- W3Ta2Mo7 (Immm): DFT (r2SCAN) cell volume 384.6 Å³, number of formula units Z 2
- HfSnSeS3 (C2/m): r²SCAN+rVV10 cell volume 570.9 Å³, number of atoms in the cell 24
- VTe$_2$ (vanadium(IV) telluride) (P$\bar{3}$m1, No. 164): DFT (PBE) cell volume (Z = 1) 82.50 Å³
- As$_2$O$_3$ (arsenious oxide) (Fdd2, No. 43): r²SCAN+rVV10 cell volume 651.2 Å³, number of formula units Z 8, volume per atom 16.28 Å³
- Zn$_5$Cu$_2$Ni (I4/mmm, No. 139): DFT (r2SCAN) cell volume (Z = 2) 200.0 Å³
- Mg$_6$PAs$_3$ (R$\bar{3}$m, No. 166): DFT (PBEsol) cell volume (hexagonal axes) 685.9 Å³, number of formula units Z 3
- Ta$_2$CN (C2/m, No. 12): DFT (LDA) cell volume (Z = 4) 168.9 Å³
- LiAgCdSiSe3Te (P1): r²SCAN+SOC cell volume 209.6 Å³, number of atoms in the cell 8, volume per atom 26.20 Å³